r²SCAN gives the hafnium titanium zinc nitride HfTiZnN [Cmcm] a bulk modulus of 169 GPa.
r²SCAN gives the (11-20) surface of BaB12H12 [P31c] (ending in half a plane of H over half a plane of H, half a plane of H, B, H, B, B, half a plane of H and B, from the bulk band edges) a surface ionization potential of 7.94 eV.
MGGAC predicts that the calcium magnesium arsenide CaMg$_2$As$_2$ [P$\bar{3}$m1] has a computed band gap of 2.14 eV.
r²SCAN predicts that a-Ni$_{46}$Co$_{38}$B$_{16}$ (remark: a learned potential made the glass) has a harmonic phonon specific heat at 100 K of 0.233 J/(g K), a harmonic phonon specific heat at 150 K of 0.322 J/(g K), a harmonic phonon specific heat at 200 K of 0.374 J/(g K), a harmonic phonon specific heat at 250 K of 0.406 J/(g K), a harmonic phonon specific heat at 300 K of 0.427 J/(g K) and a harmonic phonon specific heat at 400 K of 0.451 J/(g K).
r²SCAN gives intermetallic WPt$_4$Cu$_3$ [I4/mmm] a bulk modulus of 228 GPa.
r²SCAN predicts that the silver cobalt vanadium selenide Ag$_2$CoV$_2$Se$_6$ [C2/m] has a μ$_{0M}$ of 0.14 T and a spin polarization ratio at the Fermi level of 15 %.
r²SCAN gives a (110)-oriented surface of strontium lanthanum oxide SrLa$_2$O$_4$ [Fd$\bar{3}$m] (top layer half a layer of La, then O) a surface energy per unit area of 1.09 J/m^2.
r²SCAN+rVV10 gives glassy 43.2Ta$_2$O$_5$·26.3Al$_2$O$_3$·30.5ZrO$_2$ (remark: a learned potential made the glass; this method failed its lab check; its conductivities tend to be low) an Allen-Feldman thermal conductivity at 600 K of 0.915 W/(m K).
PBEsol gives a (100)-oriented surface of yttrium copper oxide Y$_3$CuO [Cmcm] (t$_{film}$ = 7.1 Å) a surface energy per unit area of 1.27 J/m^2.
r²SCAN predicts that the magnesium rhodium telluride Mg$_2$RhTe [Cmcm] has a total DOS at the Fermi energy calculated with SOC of 0.26 per eV per atom.
r²SCAN+rVV10 predicts that Hf(HPO$_3$)$_2$ [P$\bar{3}$] has a convex hull distance ΔE$_{hull}$ of 0.0 meV atom⁻¹, a cohesive energy of 5.59 eV per atom, a density of 4.19 g/cm^3 and a formation energy E$_f$ calculated with spin–orbit coupling (SOC) of -2.355 eV per atom.
r²SCAN predicts that the (11-2) surface of KBe2B3O7 [C2/c] (ending in KBeO over Be) has a shift of the outer O atoms toward the vacuum, relative to the slab midplane of 0.11 angstrom, a shift of the outer Be atoms toward the vacuum, relative to the slab midplane of -0.42 angstrom and a shift of the outer K atoms toward the vacuum, relative to the slab midplane of -0.06 angstrom.